Computed values

HSE06 gives PbHf2GeO8 (Cmm2) a calculated smallest direct gap of 2.920 eV.
r²SCAN+U gives NiTiMoO6 (P2/c) a density of 5.24 g/cm³ and an energy above competing phases of 3 meV/atom.
LDA predicts that KCa2TaO5 (Immm) has a volume of 13.8 Å³/atom.
r2SCAN predicts that the (110) surface of Ba4Au3Si20 (Pm-3n) (ending in Si over 2 Si) has a work function of 4.40 eV.